Calculated properties

| Crystal | Symmetry | Theory | Remark | Result |
|---|---|---|---|---|
| BaAuTeF | P4/nmm | PBEsol | doubtful | mean electronic relative permittivity 8.992; long-wavelength refractive index (mean over directions) 2.999 |
| Fe1 O2 Rb1 | Pnma | PBE | - | density 4.07 g/cm³; energy above competing phases -129 meV/atom; cohesive energy 4.49 eV/atom |
| Cl2 O5 Sc2 Sr3 | I4mm | HSE06 | - | energy of formation -3.07 eV per atom |
| O3 Rb2 Zr1 | C2/m | r2SCAN | - | density 5.04 g/cm³; energy above competing phases 94 meV/atom; cohesive energy 5.19 eV/atom |
| Cd1 In1 | Fd3̄m | r2SCAN | - | volume 24.6 Å³ per atom |
| Si2 Zr1 | Fddd | r2SCAN | - | net moment 0.00 μB per atom |
| Li6 Rh2 Sn1 | P6/mmm | r2SCAN | - | density 4.66 g/cm³; cohesive energy 2.88 eV/atom; states at Fermi level 0.42 per eV per atom |
| Cl6 Na1 Ni1 W1 | P222₁ | r²SCAN+U+rVV10 | - | net moment 0.00 μB per atom |